Simulation summary

[r²SCAN] monoclinic CaP2N4 (space group Cc): mean phonon frequency (Ca) = 195 cm-1, mean phonon frequency (P) = 579 cm-1, mean phonon frequency (N) = 638 cm-1